Q: What does r2SCAN+rVV10 with HSE06 band edges give for a film of YGe₃(010) (Cmcm) on beryllium selenide (110) (F4̄3m) (remark: this method failed a lab check: a barrier's change between two metals on one substrate)?
A: The n-type SBH is 0.764 eV and the p-type SBH is 2.57 eV.

Q: What does r2SCAN with HSE06 band edges give for samarium in contact with zinc oxide (101̄0) (remark: this method failed its lab check; 4f levels left out)?
A: The n-type SBH is -0.38 eV and the p-type SBH is 2.88 eV.